YBr3 (R-3), negative charge carriers (e⁻) | HSE06+SOC | thermoelectric power (TEP) at 900 K with doping of 1e+18 per cubic centimetre -805 μV K⁻¹ | thermoelectric power (TEP) at 900 K with doping of 1e+19 per cubic centimetre -606 μV K⁻¹ | thermoelectric power (TEP) at 900 K with doping of 1e+20 per cubic centimetre -408 μV K⁻¹ | thermoelectric power (TEP) at 900 K with doping of 1e+21 per cubic centimetre -209 μV K⁻¹